Computed values

formula & symmetry & functional & net magnetic moment [μB/atom] \\
\hline
ZnAlPS & Pmm2, orthorhombic & r2SCAN & 0.00 \\
CoTi$_4$Te$_4$ & Ibam, orthorhombic & r2SCAN+rVV10 & 0.10 \\